At the PBE0 level, tephroite (dimanganese silicate) (remark: in its own antiferromagnetic order) shows a M_tot per f.u. of 0.00 μB.
According to r²SCAN, silver iron disulfide (space group I4̄, tetragonal) has a total magnetic moment of 0.00 μB/formula unit.
According to r2SCAN+rVV10, BiP2O6F (space group P21/m) has a total magnetic moment per formula unit of 0.00 μB.
According to r2SCAN+rVV10, In₂ZnSeS₂ (space group P3m1, trigonal) has a magnetic moment of 0.00 μB per formula unit.
According to r2SCANh, LiMg₅Nb₅O₂₁S (space group Cc, monoclinic) has a net moment of 0.00 μB/formula unit.
At the PBEsol level, MnCu7Bi4 (space group Amm2) (remark: another spin order may be lower) shows a net moment of 3.37 μB/formula unit.
At the r²SCAN level, NiMg₃Sc₃Si₂ (space group P6̄2m, hexagonal) shows a net magnetic moment of 0.00 μB/formula unit.
At the r²SCAN level, Nb7Bi (space group Pm-3) shows a magnetic moment of 0.00 μB/formula unit.